{"compound": "C₆H₁₀Cu₂N₂₀", "space_group": "P2₁/c", "method": "r2SCAN+rVV10", "effective mass of electrons along the crystallographic b axis [m_0]": 8.4}
{"compound": "F₁₁Ir₂Rb", "space_group": "Ibam", "method": "r2SCAN", "E above hull [meV/atom]": 17, "cohesive energy of the solid [eV/atom]": 3.66, "mass density [g/cm3]": 4.40, "DFT+SOC formation energy [eV/atom]": -1.921}
{"compound": "ordered Sr₀.₈Ca₀.₂Te", "space_group": "I4/mmm", "method": "r2SCAN+rVV10 and r2SCAN", "Fröhlich electron-phonon coupling parameter for holes": 1.63, "E_bind of the hole polaron [meV]": 36, "h⁺ polaron eff. mass [m_0]": 0.77, "average longitudinal optical (LO) phonon energy [meV]": 22}
{"compound": "C₄GaTi₆", "space_group": "Cmcm", "system": "neutral vacant Ti site (VTi), 4c site (0, 0.14, 0.25), under Ti-rich conditions", "method": "r2SCAN", "formation enthalpy [eV]": 3.64}